At the r²SCAN level, the (110) surface of Pt4AuCu [P4/mmm] (5.9 Å film) shows a DOS within ~0.2 eV of E_F of 1.069 states/eV per atom.
At the r2SCAN+rVV10 level, ZrMoSe4 [P2/m] shows a mean distance d_avg of the 6 nearest atoms from the Mo site of 2.579 Å.
According to r²SCAN, Si7Ge9 [P3m1] (+0.8% uniaxial strain along [0001]) has a lowest Γ-point phonon frequency excluding acoustic modes (imaginary reported as negative) of 39.58 1/cm.
According to r²SCAN, Ba2HoPaO6 [Fm-3m] has a d_NN(Pa–O) of 2.17 Å, a d_NN(Ho–O) of 2.22 Å and a d_NN(Ba–O) of 3.10 Å.
According to HSE06, SrMgNiGa [R3m] has a formation enthalpy of -0.22 eV atom⁻¹.
At the r²SCAN level, Ca2Ag4Al3 [Cmce] shows a ratio of absorption cross-section to particle volume for a small sphere suspended in water at wavelengths of 400 to 700 nm of 23 μm²/μm³ and a ratio of absorption cross-section to particle volume for a small sphere suspended in water at wavelengths of 700 to 1350 nm of 3.3 μm²/μm³.
According to HSE06, a Sn antisite on the Ca site (Sn_Ca) in Ca6SnO8 [Fm-3m] (remark: further charges may be stable) has an ε(2+/0) − E_v of 3.29 eV and an E_c − ε(2+/0) of 1.62 eV.
At the r²SCAN level, La6SnSb [P4/mmm] shows a ratio of absorption cross-section to particle volume for a small sphere suspended in water at wavelengths of 400 to 700 nm of 20 μm²/μm³ and a ratio of absorption cross-section to particle volume for a small sphere suspended in water at wavelengths of 700 to 1350 nm of 4.9 μm²/μm³.
According to HSE06, AgBeCl4 [I-4] has a calculated smallest valence-to-conduction band separation at the same k-point of 1.58 eV.
At the r²SCAN level, Sc2RuSi2 [C2/m] shows a 11 component of the elastic stiffness tensor in Voigt notation of 209 GPa, a 12 component of the elastic stiffness tensor in Voigt notation of 87.9 GPa, a 13 component of the elastic stiffness tensor in Voigt notation of 69.5 GPa, a 22 component of the elastic stiffness tensor in Voigt notation of 225 GPa, a 23 component of the elastic stiffness tensor in Voigt notation of 85.2 GPa and a 33 component of the elastic stiffness tensor in Voigt notation of 244 GPa.
According to r²SCAN, MoCr8 [I4/mmm] has a main component V_zz of the EFG tensor at Mo of -3.44 ×10²¹ V/m², a (V_xx − V_yy)/V_zz at the Mo site of 0.00, a Mo quadrupolar coupling constant C_Q (absolute value) of 1.83 MHz and a max. NQR freq. (Mo) of 0.548 MHz.
According to r²SCAN, CaCd2As2 [P-3m1] has a calcium phonon band centre of 148 1/cm, a cadmium phonon band centre of 95 1/cm and an arsenic phonon band centre of 145 1/cm.
According to mBEEF, KTlC2O6 [R-3] (remark: doubtful) has a hole effective mass (harmonic mean over directions) of 3.436 m_e.
At the r²SCAN level, Ba3Al [Cmcm] shows a resistivity–mean free path product along the worst axis of 114 ×10⁻¹⁶ Ω m².
At the r2SCAN+rVV10 level, LiPaBr6 [C2/m] shows an electron density-of-states effective mass of 36 m_e, an effective conduction band density of states (300 K) of 5.4e+21 per cm³, a gap to the next-higher conduction band of 0.14 eV, an effective mass (holes) of 2.4 m_e, an in-plane hole effective mass of 1.9 m_e and a m_h* (DOS) of 3.8 m_e.
At the r2SCAN+rVV10 shifted to the HSE06 gap level, Ba2LaPaS6 [P21/c] shows a photon energy hν at the 1 per micron onset of direct absorption of 3.35 eV, a calculated onset–gap separation (E_onset − E_gap) of 0.12 eV, a photon energy hν at the 10 per micron onset of direct absorption of 3.49 eV, a direct-transition absorption coefficient α(589 nm) of 0.00 per μm and an ideal solar cell efficiency for a 0.5 μm thick absorber with direct absorption only of 2.1 %.